Computed values

| Compound | Space group | Case | Method | Remark | Result |
|---|---|---|---|---|---|
| Sr3Ca3SnS8 | R-3m, no. 166 | negative charge carriers (e⁻) | r2SCAN + spin-orbit coupling | - | maximum power factor divided by relaxation time at 300 K 2.5 ×10¹⁰ W/(m K² s); maximum power factor divided by relaxation time at 600 K 6.7 ×10¹⁰ W/(m K² s); maximum power factor divided by relaxation time at 900 K 12 ×10¹⁰ W/(m K² s) |
| Ba6Te2Se3S | C2/m, no. 12 | valence-band holes | HSE06 + spin-orbit coupling | - | maximum S²σ/τ at 300 K for abs(S) ≥ 100 μV/K 5.2 ×10¹⁰ W/(m K² s) |
| GeSb2Te4 | R3m | holes | r2SCAN + spin-orbit coupling | The undoped crystal's own electrons and holes change the coefficient by 10 μV/K or more up to 10¹⁹ per cm³ at 300 K, up to 10²⁰ at 600 K and up to 10²⁰ at 900 K, and the second set's often at heavier doping and lower temperature too. Those values hang on the overlap, and on giving electrons and holes the same relaxation time. r2SCAN can close a real gap. HSE06 gives these bands no gap | maximum power factor divided by relaxation time at 300 K 4.8 ×10¹⁰ W/(m K² s); maximum power factor divided by relaxation time at 600 K 9.5 ×10¹⁰ W/(m K² s); maximum power factor divided by relaxation time at 900 K 16 ×10¹⁰ W/(m K² s) |
| Sr2CaAl2As4 | C2/m, no. 12 | negative charge carriers (e⁻) | HSE06 + spin-orbit coupling | - | maximum S²σ/τ at 300 K for abs(S) ≥ 100 μV/K 5.0 ×10¹⁰ W/(m K² s); maximum S²σ/τ at 600 K for abs(S) ≥ 100 μV/K 18 ×10¹⁰ W/(m K² s) |
| Sb2SiTe4 | R-3m, no. 166 | valence-band holes | r2SCAN + spin-orbit coupling | The undoped crystal's own electrons and holes change the coefficient by 10 μV/K or more up to 10¹⁸ per cm³ at 300 K, up to 10¹⁹ at 600 K and up to 10²⁰ at 900 K, and the second set's often at heavier doping and lower temperature too. Those values hang on the gap, and on giving electrons and holes the same relaxation time. r2SCAN usually makes a gap too narrow. HSE06 gives these bands a gap of 0.13 eV | maximum power factor divided by relaxation time at 300 K 23 ×10¹⁰ W/(m K² s); maximum power factor divided by relaxation time at 600 K 57 ×10¹⁰ W/(m K² s) |
| MgCdZn2Te4 | I-42m | holes | r2SCAN + spin-orbit coupling | - | maximum power factor divided by relaxation time at 300 K 6.3 ×10¹⁰ W/(m K² s); maximum power factor divided by relaxation time at 600 K 18 ×10¹⁰ W/(m K² s); maximum power factor divided by relaxation time at 900 K 35 ×10¹⁰ W/(m K² s) |
| Zr(PO4)F | C2/c, no. 15 | negative charge carriers (e⁻) | HSE06 + spin-orbit coupling | - | maximum power factor divided by relaxation time at 300 K 13 ×10¹⁰ W/(m K² s); maximum power factor divided by relaxation time at 600 K 24 ×10¹⁰ W/(m K² s); maximum power factor divided by relaxation time at 900 K 28 ×10¹⁰ W/(m K² s) |
| PON | Cc, no. 9 | valence-band holes | HSE06 + spin-orbit coupling | - | maximum S²σ/τ at 300 K for abs(S) ≥ 100 μV/K 9.1 ×10¹⁰ W/(m K² s) |
| L12 ZrPt3 | - | negative charge carriers (e⁻) | HSE06 + spin-orbit coupling | - | maximum power factor divided by relaxation time at 300 K 3.3 ×10¹⁰ W/(m K² s); maximum power factor divided by relaxation time at 600 K 7.1 ×10¹⁰ W/(m K² s); maximum power factor divided by relaxation time at 900 K 11 ×10¹⁰ W/(m K² s) |
| Cd3Te2S | P3m1, no. 156 | valence-band holes | HSE06 + spin-orbit coupling | - | maximum power factor divided by relaxation time at 300 K 3.9 ×10¹⁰ W/(m K² s); maximum power factor divided by relaxation time at 600 K 10 ×10¹⁰ W/(m K² s); maximum power factor divided by relaxation time at 900 K 19 ×10¹⁰ W/(m K² s) |
| BaCaGeS4 | P21/m | electrons | r2SCAN + spin-orbit coupling | - | maximum power factor divided by relaxation time at 300 K 9.6 ×10¹⁰ W/(m K² s); maximum power factor divided by relaxation time at 600 K 24 ×10¹⁰ W/(m K² s); maximum power factor divided by relaxation time at 900 K 33 ×10¹⁰ W/(m K² s) |
| Sb2S3 | C2/m, no. 12 | negative charge carriers (e⁻) | r2SCAN + spin-orbit coupling | - | maximum power factor divided by relaxation time at 300 K 8.4 ×10¹⁰ W/(m K² s); maximum power factor divided by relaxation time at 600 K 20 ×10¹⁰ W/(m K² s); maximum power factor divided by relaxation time at 900 K 28 ×10¹⁰ W/(m K² s) |
| BaBi2O6 | P-31m | holes | HSE06 + spin-orbit coupling | - | maximum power factor divided by relaxation time at 300 K 26 ×10¹⁰ W/(m K² s) |
| ordered GaSb0.125As0.875 | F-43m, no. 216 | negative charge carriers (e⁻) | r2SCAN + spin-orbit coupling | The undoped crystal's own electrons and holes change the coefficient by 10 μV/K or more up to 10¹⁸ per cm³ at 900 K, and the second set's often at heavier doping and lower temperature too. Those values hang on the gap, and on giving electrons and holes the same relaxation time. r2SCAN usually makes a gap too narrow. HSE06 gives these bands a gap of 0.83 eV | maximum S²σ/τ at 300 K for abs(S) ≥ 100 μV/K 0.75 ×10¹⁰ W/(m K² s); maximum S²σ/τ at 600 K for abs(S) ≥ 100 μV/K 2.2 ×10¹⁰ W/(m K² s) |